Simulation summary

With r2SCAN meta-GGA, we obtain for tetragonal InZnSr2 (P4/mmm, tetragonal) an E_hull of 38 meV per atom, a crystal binding energy relative to isolated atoms of 2.22 eV per atom, a density of states at the Fermi level of 0.40 per eV per atom, an unenhanced Sommerfeld coefficient γ of 3.80 mJ/(mol K²) and a calculated density of 4.66 g/cm³.
With r2SCAN meta-GGA, we obtain for rhombohedral Fe12Ge3As2 (R32, rhombohedral) an E_hull of 86 meV per atom, a crystal binding energy relative to isolated atoms of 4.31 eV per atom, a density of states at the Fermi level of 0.61 per eV per atom, an unenhanced Sommerfeld coefficient γ of 24.3 mJ/(mol K²) and a calculated density of 7.80 g/cm³.
With r2SCAN meta-GGA, we obtain for orthorhombic AlRh2Sr2 (Immm, orthorhombic) an E_hull of 59 meV per atom, a crystal binding energy relative to isolated atoms of 4.14 eV per atom, a density of states at the Fermi level of 0.47 per eV per atom, an unenhanced Sommerfeld coefficient γ of 5.55 mJ/(mol K²) and a calculated density of 5.87 g/cm³.
Calculations on triclinic NiAg4F7 (P-1, triclinic) with r2SCAN+U yield an E_hull of 39 meV per atom, a density of states at the Fermi level of 0.45 per eV per atom, an unenhanced Sommerfeld coefficient γ of 12.7 mJ/(mol K²) and a calculated density of 6.43 g/cm³.
Calculations on hexagonal MoCrS4 (P-6m2, hexagonal) with r2SCAN+rVV10 yield an E_hull of 95 meV per atom, a crystal binding energy relative to isolated atoms of 4.52 eV per atom, a density of states at the Fermi level of 0.07 per eV per atom, an unenhanced Sommerfeld coefficient γ of 0.96 mJ/(mol K²) and a calculated density of 4.33 g/cm³.
Calculations on tetragonal GaNb5P2 (I4/mcm, tetragonal) with r2SCAN meta-GGA yield an E_hull of 0.0 meV per atom, a crystal binding energy relative to isolated atoms of 6.03 eV per atom, a density of states at the Fermi level of 0.49 per eV per atom, an unenhanced Sommerfeld coefficient γ of 9.36 mJ/(mol K²) and a calculated density of 7.75 g/cm³.
Calculations on cubic RhMnCrGe (F-43m, cubic) with r2SCAN meta-GGA yield an E_hull of 50 meV per atom, a crystal binding energy relative to isolated atoms of 4.36 eV per atom, a density of states at the Fermi level of 0.42 per eV per atom, an unenhanced Sommerfeld coefficient γ of 4.00 mJ/(mol K²) and a calculated density of 8.56 g/cm³.
Calculations on monoclinic AuSr2 (C2/m, monoclinic) with r2SCAN+rVV10 yield an E_hull of 19 meV per atom, a crystal binding energy relative to isolated atoms of 3.11 eV per atom, a density of states at the Fermi level of 0.77 per eV per atom, an unenhanced Sommerfeld coefficient γ of 5.46 mJ/(mol K²), a calculated density of 5.50 g/cm³ and a DFT+SOC formation energy of -0.542 eV per atom.
With r2SCAN meta-GGA, we obtain for rhombohedral ZnPt4SrSb (R-3, rhombohedral) an E_hull of 19 meV per atom, a crystal binding energy relative to isolated atoms of 4.78 eV per atom, a density of states at the Fermi level of 0.21 per eV per atom, an unenhanced Sommerfeld coefficient γ of 3.50 mJ/(mol K²), a calculated density of 13.47 g/cm³ and a DFT+SOC formation energy of -0.669 eV per atom.
With r2SCAN meta-GGA, we obtain for tetragonal VNb4Ta5 (P4/mmm, tetragonal) an E_hull of 32 meV per atom, a crystal binding energy relative to isolated atoms of 7.01 eV per atom, a density of states at the Fermi level of 1.22 per eV per atom, an unenhanced Sommerfeld coefficient γ of 28.7 mJ/(mol K²), a calculated density of 12.46 g/cm³ and a DFT+SOC formation energy of 0.005 eV per atom.
With r2SCAN+rVV10, we obtain for Ag3TeS4 (I-42m) an E_hull of 143 meV per atom, a crystal binding energy relative to isolated atoms of 2.99 eV per atom, a density of states at the Fermi level of 0.42 per eV per atom, an unenhanced Sommerfeld coefficient γ of 7.92 mJ/(mol K²), a calculated density of 4.97 g/cm³ and a DFT+SOC formation energy of 0.060 eV per atom.
With r2SCAN meta-GGA, we obtain for orthorhombic HgNi2Gd (Pmma, orthorhombic) an E_hull of 0.0 meV per atom, a crystal binding energy relative to isolated atoms of 3.82 eV per atom, a density of states at the Fermi level of 0.66 per eV per atom, an unenhanced Sommerfeld coefficient γ of 6.24 mJ/(mol K²), a calculated density of 11.3 g/cm³ and a DFT+SOC formation energy of -0.409 eV per atom.
With r2SCAN meta-GGA, we obtain for tetragonal Ga4Ag4Mg5 (I4/m, tetragonal) an E_hull of 112 meV per atom, a crystal binding energy relative to isolated atoms of 2.48 eV per atom, a density of states at the Fermi level of 0.33 per eV per atom, an unenhanced Sommerfeld coefficient γ of 10.0 mJ/(mol K²) and a calculated density of 5.61 g/cm³.
With r2SCAN meta-GGA, we obtain for rhombohedral Ni9Hf2Ca (R-3m, rhombohedral) an E_hull of 67 meV per atom, a crystal binding energy relative to isolated atoms of 5.03 eV per atom, a density of states at the Fermi level of 0.78 per eV per atom, an unenhanced Sommerfeld coefficient γ of 22.2 mJ/(mol K²), a calculated density of 9.66 g/cm³ and a DFT+SOC formation energy of -0.307 eV per atom.
Calculations on Fe2P-type FeMnP with r2SCAN meta-GGA yield an E_hull of 0.0 meV per atom, a crystal binding energy relative to isolated atoms of 4.30 eV per atom, a density of states at the Fermi level of 0.26 per eV per atom, an unenhanced Sommerfeld coefficient γ of 1.86 mJ/(mol K²) and a calculated density of 6.83 g/cm³.
Calculations on monoclinic GaNi6Fe3 (P2_1/m, monoclinic) with r2SCAN meta-GGA yield an E_hull of 27 meV per atom, a crystal binding energy relative to isolated atoms of 4.63 eV per atom, a density of states at the Fermi level of 0.59 per eV per atom, an unenhanced Sommerfeld coefficient γ of 13.9 mJ/(mol K²) and a calculated density of 8.74 g/cm³.
With r2SCAN meta-GGA, we obtain for orthorhombic Rh5FeNb2 (Pbam, orthorhombic) an E_hull of 4 meV per atom, a crystal binding energy relative to isolated atoms of 6.08 eV per atom, a density of states at the Fermi level of 0.41 per eV per atom, an unenhanced Sommerfeld coefficient γ of 7.76 mJ/(mol K²) and a calculated density of 10.93 g/cm³.
Calculations on monoclinic PtPd4Mo (P2/m, monoclinic) with r2SCAN meta-GGA yield an E_hull of 65 meV per atom, a crystal binding energy relative to isolated atoms of 4.72 eV per atom, a density of states at the Fermi level of 0.87 per eV per atom, an unenhanced Sommerfeld coefficient γ of 12.30 mJ/(mol K²), a calculated density of 13.24 g/cm³ and a DFT+SOC formation energy of -0.099 eV per atom.
Calculations on trigonal FeC2O6 (P-3, trigonal) with r2SCAN+U+rVV10 yield an E_hull of 100 meV per atom, a density of states at the Fermi level of 0.19 per eV per atom, an unenhanced Sommerfeld coefficient γ of 4.05 mJ/(mol K²) and a calculated density of 3.17 g/cm³.
With r2SCAN meta-GGA, we obtain for NbCoNi (Cmcm) an E_hull of 58 meV per atom, a crystal binding energy relative to isolated atoms of 5.39 eV per atom, a density of states at the Fermi level of 0.49 per eV per atom, an unenhanced Sommerfeld coefficient γ of 3.45 mJ/(mol K²) and a calculated density of 8.94 g/cm³.
With r2SCAN meta-GGA, we obtain for Ta5MnFe4 (P4/mmm) an E_hull of 38 meV per atom, a crystal binding energy relative to isolated atoms of 6.23 eV per atom, a density of states at the Fermi level of 0.57 per eV per atom, an unenhanced Sommerfeld coefficient γ of 13.5 mJ/(mol K²), a calculated density of 13.74 g/cm³ and a DFT+SOC formation energy of -0.076 eV per atom.
With r2SCAN meta-GGA, we obtain for trigonal IrMn8Nb3 (P3m1, trigonal) an E_hull of 68 meV per atom, a crystal binding energy relative to isolated atoms of 4.45 eV per atom, a density of states at the Fermi level of 0.71 per eV per atom, an unenhanced Sommerfeld coefficient γ of 20.0 mJ/(mol K²), a calculated density of 8.82 g/cm³ and a DFT+SOC formation energy of -0.097 eV per atom.
Calculations on rhombohedral Ga2RhMgSc4 (R-3m, rhombohedral) with r2SCAN meta-GGA yield an E_hull of 49 meV per atom, a crystal binding energy relative to isolated atoms of 4.24 eV per atom, a density of states at the Fermi level of 0.47 per eV per atom, an unenhanced Sommerfeld coefficient γ of 8.88 mJ/(mol K²) and a calculated density of 4.89 g/cm³.
Calculations on cubic In12RhLa4 (Im-3m, cubic) with r2SCAN meta-GGA yield an E_hull of 0.0 meV per atom, a crystal binding energy relative to isolated atoms of 3.57 eV per atom, a density of states at the Fermi level of 0.33 per eV per atom, an unenhanced Sommerfeld coefficient γ of 13.4 mJ/(mol K²) and a calculated density of 7.71 g/cm³.
With r2SCAN meta-GGA, we obtain for tetragonal Ru2SmP2 (I4/mmm, tetragonal) an E_hull of 0.0 meV per atom, a density of states at the Fermi level of 0.41 per eV per atom, an unenhanced Sommerfeld coefficient γ of 4.80 mJ/(mol K²) and a calculated density of 8.61 g/cm³.
Calculations on orthorhombic AlGa3Ru4 (Pmmm, orthorhombic) with r2SCAN meta-GGA yield an E_hull of 2 meV per atom, a crystal binding energy relative to isolated atoms of 5.09 eV per atom, a density of states at the Fermi level of 0.83 per eV per atom, an unenhanced Sommerfeld coefficient γ of 15.68 mJ/(mol K²) and a calculated density of 9.91 g/cm³.
Calculations on Sr2Au3In2 (Cmcm) with r2SCAN meta-GGA yield an E_hull of 3 meV per atom, a crystal binding energy relative to isolated atoms of 3.38 eV per atom, a density of states at the Fermi level of 0.41 per eV per atom, an unenhanced Sommerfeld coefficient γ of 6.72 mJ/(mol K²), a calculated density of 9.15 g/cm³ and a DFT+SOC formation energy of -0.724 eV per atom.
Calculations on Ca3Ta3VN8 (R-3m) with r2SCAN meta-GGA yield an E_hull of 81 meV per atom, a crystal binding energy relative to isolated atoms of 6.22 eV per atom, a density of states at the Fermi level of 0.29 per eV per atom, an unenhanced Sommerfeld coefficient γ of 10.3 mJ/(mol K²), a calculated density of 7.39 g/cm³ and a DFT+SOC formation energy of -1.339 eV per atom.
Measurements on Hg2U (P6/mmm) find a density of 15.29 g/cm³ (hexagonal) and a formation enthalpy of -3.9 kcal/mol. With r2SCAN meta-GGA, we obtain for hexagonal Hg2U (P6/mmm, hexagonal) an E_hull of 0.0 meV per atom, a crystal binding energy relative to isolated atoms of 2.25 eV per atom, a density of states at the Fermi level of 0.47 per eV per atom, an unenhanced Sommerfeld coefficient γ of 3.30 mJ/(mol K²), a calculated density of 14.84 g/cm³ and a DFT+SOC formation energy of -0.158 eV per atom.
With r2SCAN meta-GGA, we obtain for AgAu5 (P-62m) an E_hull of 9 meV per atom, a crystal binding energy relative to isolated atoms of 3.36 eV per atom, a density of states at the Fermi level of 0.27 per eV per atom, an unenhanced Sommerfeld coefficient γ of 3.84 mJ/(mol K²), a calculated density of 17.26 g/cm³ and a DFT+SOC formation energy of -0.028 eV per atom.
With r2SCAN+rVV10, we obtain for AgCuSb2Se4 (C2) an E_hull of 45 meV per atom, a crystal binding energy relative to isolated atoms of 3.16 eV per atom, a density of states at the Fermi level of 0.017 per eV per atom, an unenhanced Sommerfeld coefficient γ of 0.32 mJ/(mol K²), a calculated density of 6.19 g/cm³ and a DFT+SOC formation energy of -0.188 eV per atom.
Calculations on orthorhombic Zn2Ir3Mn (Cmmm, orthorhombic) with r2SCAN meta-GGA yield an E_hull of 25 meV per atom, a crystal binding energy relative to isolated atoms of 4.88 eV per atom, a density of states at the Fermi level of 0.53 per eV per atom, an unenhanced Sommerfeld coefficient γ of 7.50 mJ/(mol K²), a calculated density of 15.6 g/cm³ and a DFT+SOC formation energy of -0.276 eV per atom.